Simulation summary

Crystal, Symmetry, Method, Result, expt.
hcp Fe, P63/mmc, DFT (PBEsol), frequency of the lowest Γ-point optical mode (negative values denote imaginary frequencies) 252.0 cm^-1; average linear CTE at 300 K 7.175 10⁻⁶/K; in-plane (⊥ c) coefficient of linear thermal expansion at 300 K 5.928 10⁻⁶/K; linear expansion coefficient α∥c at 300 K 9.668 10⁻⁶/K; Grüneisen constant γ at 300 K 1.831; molar heat capacity at constant pressure and 300 K 22.95 J/(mol K), "Fe (Im-3m): Grüneisen parameter = 1.66 (adiabatic decompression); Fe (alpha, Im-3m): linear thermal expansion coefficient = 12.1 10⁻⁶/K; Fe (bcc, Im-3m): linear thermal expansion coefficient = 12.3 10⁻⁶/K (293 to 473 K); Fe (cubic): linear thermal expansion coefficient = 12 10⁻⁶/K (298 K); Fe (α, bcc, Im-3m): heat capacity = 25.1 J/(mol K) (298 K)"
CuAl2-type NiTa2, "I4/mcm, No. 140", r2SCAN meta-GGA, frequency of the lowest Γ-point optical mode (negative values denote imaginary frequencies) 77.20 cm^-1; average linear CTE at 300 K 6.250 10⁻⁶/K; in-plane (⊥ c) coefficient of linear thermal expansion at 300 K 5.767 10⁻⁶/K; linear expansion coefficient α∥c at 300 K 7.217 10⁻⁶/K; Grüneisen constant γ at 300 K 1.663; molar heat capacity at constant pressure and 300 K 73.26 J/(mol K), -
rhombohedral AlCdPS, "R3m, No. 160", r2SCAN meta-GGA, frequency of the lowest Γ-point optical mode (negative values denote imaginary frequencies) 71.71 cm^-1; average linear CTE at 300 K 4.471 10⁻⁶/K; Grüneisen constant γ at 300 K 0.626; molar heat capacity at constant pressure and 300 K 87.48 J/(mol K); entropy at 298.15 K 110.12 J/(mol K), -
orthorhombic B2C2Mg, "Pnnm, No. 58", DFT (PBEsol), frequency of the lowest Γ-point optical mode (negative values denote imaginary frequencies) 146.1 cm^-1; average linear CTE at 300 K 7.289 10⁻⁶/K; Grüneisen constant γ at 300 K 1.117; molar heat capacity at constant pressure and 300 K 63.85 J/(mol K); entropy at 298.15 K 45.370 J/(mol K), -
orthorhombic Sc3Te, "Cmcm, No. 63", DFT (PBEsol), frequency of the lowest Γ-point optical mode (negative values denote imaginary frequencies) 80.99 cm^-1; average linear CTE at 300 K 12.55 10⁻⁶/K; Grüneisen constant γ at 300 K 1.496; molar heat capacity at constant pressure and 300 K 99.16 J/(mol K); entropy at 298.15 K 137.24 J/(mol K), -
monoclinic HfMg2O4, "C2/m, No. 12", DFT (PBEsol), frequency of the lowest Γ-point optical mode (negative values denote imaginary frequencies) 141.3 cm^-1; average linear CTE at 300 K 7.141 10⁻⁶/K; Grüneisen constant γ at 300 K 1.214; molar heat capacity at constant pressure and 300 K 131.81 J/(mol K); entropy at 298.15 K 123.76 J/(mol K), -
tetragonal Al2GaInP4, "P-4m2, No. 115", DFT (PBEsol), frequency of the lowest Γ-point optical mode (negative values denote imaginary frequencies) 68.16 cm^-1; average linear CTE at 300 K 3.795 10⁻⁶/K; Grüneisen constant γ at 300 K 0.556; molar heat capacity at constant pressure and 300 K 172.00 J/(mol K); entropy at 298.15 K 202.32 J/(mol K), -
trigonal Be2MgN2, "P-3m1, No. 164", DFT (PBEsol), frequency of the lowest Γ-point optical mode (negative values denote imaginary frequencies) 325.5 cm^-1; average linear CTE at 300 K 7.699 10⁻⁶/K; in-plane (⊥ c) coefficient of linear thermal expansion at 300 K 7.336 10⁻⁶/K; linear expansion coefficient α∥c at 300 K 8.424 10⁻⁶/K; Grüneisen constant γ at 300 K 1.407; molar heat capacity at constant pressure and 300 K 72.80 J/(mol K), -
tetragonal As2Ga4PSb, "P-42m, No. 111", DFT (PBEsol), frequency of the lowest Γ-point optical mode (negative values denote imaginary frequencies) 66.01 cm^-1; average linear CTE at 300 K 5.598 10⁻⁶/K; Grüneisen constant γ at 300 K 0.685; molar heat capacity at constant pressure and 300 K 185.60 J/(mol K); entropy at 298.15 K 265.44 J/(mol K), -
Zr3N4, C2/m, r2SCAN meta-GGA, frequency of the lowest Γ-point optical mode (negative values denote imaginary frequencies) 107.7 cm^-1; average linear CTE at 300 K 6.694 10⁻⁶/K; Grüneisen constant γ at 300 K 1.685; molar heat capacity at constant pressure and 300 K 133.21 J/(mol K); entropy at 298.15 K 127.26 J/(mol K), -
cubic Ag2CaLa, "Fm-3m, No. 225", r2SCAN meta-GGA, frequency of the lowest Γ-point optical mode (negative values denote imaginary frequencies) 56.93 cm^-1; average linear CTE at 300 K 15.81 10⁻⁶/K; Grüneisen constant γ at 300 K 1.507; molar heat capacity at constant pressure and 300 K 102.00 J/(mol K); entropy at 298.15 K 194.76 J/(mol K), -
cubic GaNiP, "F-43m, No. 216", r2SCAN meta-GGA, frequency of the lowest Γ-point optical mode (negative values denote imaginary frequencies) 213.3 cm^-1; average linear CTE at 300 K 13.48 10⁻⁶/K; Grüneisen constant γ at 300 K 1.973; molar heat capacity at constant pressure and 300 K 71.07 J/(mol K); entropy at 298.15 K 90.27 J/(mol K), -